DFT results

We ran DFT-r2SCAN on Hf6BSb2 in P-62m and found that its net moment per formula unit is 0.00 μB.

When PbGe2Se2S in Cc is calculated with r2SCAN+rVV10, the net moment per formula unit is 0.00 μB.